Simulation summary

formula, symmetry, system, functional, result
ordered Cd0.5Zn0.5Te0.75Se0.25, C2, calculated at 300 K, r2SCAN+rVV10, lattice thermal conductivity 4.6 W/(m K); isotopically pure lattice thermal conductivity 4.7 W/(m K); lattice thermal conductivity in 100 nm grains 2.3 W/(m K); lattice thermal diffusivity 3.4 mm²/s; isochoric heat capacity 1.35 MJ/(m³ K); heat capacity weighted anharmonic linewidth percent of frequency 1.6
intermetallic PdNi4, -, "(110)-cut slab, ≈9-Å-thick layer, film plane {100} in the underlying cubic frame, outermost Pd exchanged for Fe", DFT (PBEsol), density of states within about 0.2 eV of the Fermi level 1.470 states/eV per atom; spin polarisation near the Fermi level -78.15 %; largest spin moment on one atom 3.172 μB
BaLaFeO4 (barium lanthanum iron oxide), I4mm, -, r2SCAN+U, bulk modulus 115 GPa
Ca2FeAlO5, Pnma, -, r2SCAN+U, volume 12 Å³/atom
dolomite calcium magnesium carbonate, R-3, Co at the Mg position (Co_Mg), r2SCAN with HSE06 band edges, zero phonon line (hole capture at charge -1) 5.34 eV
W(110)–GaPO4(01−12) interface, -, -, r2SCAN+rVV10 with HSE06 band edges, electron barrier 2.57 eV
RbLi2AgBr4 (rubidium lithium silver bromide), I-42m, -, r2SCAN+rVV10, energy above hull 75 meV/atom; cohesive energy 3.05 eV/atom; density 3.85 g/cm³
double perovskite Ba2ScSbO6, -, ε_biax = +2.25% in the (001) plane, SCAN, volume 14 Å³/atom